BiNd2O2 in I4/mmm
functional: r2SCAN meta-GGA
unit cell volume (10 atoms): 224.6 Å³
volume per atom: 22.46 Å³

Na6SiWO8 in P2
functional: DFT (PBEsol)
unit cell volume: 187.5 Å³
number of atoms in the cell: 16

β-GaNi
functional: r²SCAN+D3
unit cell volume: 23.46 Å³
number of atoms in the cell: 2
volume per atom: 11.73 Å³

La5Zr3N8 in R-3m
functional: r2SCAN meta-GGA
unit cell volume (hexagonal axes, Z = 3): 746.9 Å³